formula  space group  method  refractive index at long wavelengths  electronic permittivity  refractive index at 589 nm  birefringence at long wavelengths  birefringence at 589 nm  Abbe number  experiment
PCl5  P4/n  r2SCAN+rVV10 shifted to the HSE06 gap  1.81  3.28  1.85  0.018  0.022  29  refractive index = 1.708 (tetragonal, single crystal, at 589 nm, along c)